Simulation summary

AlN2Y in P3m1, trigonal, biaxially strained by -0.5% in the (10-10) plane by DD-RSH-CAM -> computed band gap 3.1 eV
Mn3Si in Fm-3m, (110) surface, 7.9 Å film by DFT (PBEsol) -> computed band gap 0.0 eV; vs observed: bulk Mn3Si (Fm-3m): band gap = 0 eV (metallic, no gap)
Ni0.083Cu0.917Nb2O6 in Pbcn, orthorhombic, chemically disordered alloy by hybrid DFT (HSE06) -> computed band gap 3.4 eV
PRb2SbYb2 in P4mm, tetragonal by hybrid DFT (HSE06) -> computed band gap 1.6 eV
Na4O(OH)2 in I4/mmm by hybrid DFT (HSE06) -> computed band gap 3.5 eV
GaLaPdSn in R3m, rhombohedral by HISS -> computed band gap 0.0 eV
FeFrMo2O8 in P-3, trigonal by hybrid DFT (HSE06) -> computed band gap 3.9 eV
Mn3Co4Ga in I4/mmm, (100) surface, 9.9 Å film by hybrid DFT (HSE06) -> computed band gap 0.0 eV
SSnZn in Cmcm, orthorhombic, under an applied pressure of 1 GPa by hybrid DFT (HSE06) -> computed band gap 0.0 eV
CdCl6KTl in P312, trigonal by hybrid DFT (HSE06) -> computed band gap 3.6 eV
C6H6N2S in P2_1/c, monoclinic by hybrid DFT (HSE06) -> computed band gap 3.3 eV
Rb2Sn(PO4)2 in P-3 by DFT (r2SCAN) -> computed band gap 4.7 eV